LaAs2P3 in P21/m, La vacancy, in the growth that favours it most by r2SCAN with HSE06 band edges -> midgap formation energy 1.68 eV